First-principles data

Compound, Space group, Case, Theory, Result
Cr1 S4 Y2(100) surface, Pca21, "outermost layer S, subsurface 2 S", r2SCAN, μ_loc (topmost Cr atoms) 3.26 Bohr magnetons
mangangordonite (MnAl2(PO4)2(OH)2·8H2O), -, "(10-3) surface, outermost layer 2 O, subsurface O2H6", r2SCAN+U, μ_loc (topmost Mn atoms) 4.20 Bohr magnetons
Ba2VSe4, P21/m, "(010) surface, ending in Se over Ba2VSe2", r2SCAN+rVV10, μ_loc (topmost V atoms) 0.59 Bohr magnetons
Ca1 Co2 Ga3(001) surface, Cmcm, "outermost layer half a layer of Co, subsurface CaGa3", r2SCAN, μ_loc (topmost Co atoms) 1.69 Bohr magnetons